First-principles data

Ba2InMoO6 (101) surface (I4/mmm, #139), half a layer of In termination above BaO3, from the bulk band edges
functional: r²SCAN+U
CBM depth below vacuum: 2.7 eV

AuV2S4 (010) surface (Imm2, #44), half a layer of Au termination above 2 S, from the bulk band edges
functional: HSE06 hybrid DFT
CBM depth below vacuum: 4.2 eV

Mn2Fe(CN)6 (11-20) surface (P-31m, #162), N (out of C2N) termination above half a layer of C, 2 N, 2 C (out of C2N) and Mn2Fe, from the bulk band edges
functional: HSE06 hybrid DFT
CBM depth below vacuum: 4.4 eV

EuAl3(BO3)4 (110) surface (C2, #5), O termination above O and Al, from the bulk band edges
functional: HSE06 hybrid DFT
CBM depth below vacuum: 6.6 eV

CsAuF6 (10-10) surface (R-3, #148), F termination above half a layer of F and F, from the bulk band edges
functional: HSE06 hybrid DFT
CBM depth below vacuum: 5.9 eV

MgCd4O5 (I-4), (110) surface, ending in half a plane of O over Cd and O, from the bulk band edges
functional: r2SCAN meta-GGA
CBM depth below vacuum: 5.1 eV

Ga2Al2NP3 (010) surface (Cm, #8), 3.7 Å thick
functional: TASK
CBM depth below vacuum: 2.9 eV

SnS (150) surface (Cmc2_1, #36), Sn termination above S and Sn, from the bulk band edges
functional: HSE06 hybrid DFT
CBM depth below vacuum: 3.2 eV
measured: SnS (Pnma): surface electron affinity 3.65 eV (single crystal, 300 K, XPS and IPES)

SrAgSeF (001) surface (P4/nmm, #129), half a layer of Ag termination above Se, from the bulk band edges
functional: r2SCAN meta-GGA
CBM depth below vacuum: 3.9 eV

TiOCl (001) surface (Pmmn, #59), Cl termination above Ti, from the bulk band edges
functional: HSE06 hybrid DFT
CBM depth below vacuum: 4.3 eV

Mg4VO5 (110) surface (I4/m, #87), MgO termination above MgO and VO, from the bulk band edges
functional: r²SCAN+U
CBM depth below vacuum: 0.2 eV

Tl2ReCl2Br4 (001) surface (C2/m, #12), 17.7 Å thick
functional: r2SCAN meta-GGA
remark: not the ground state
CBM depth below vacuum: 4.7 eV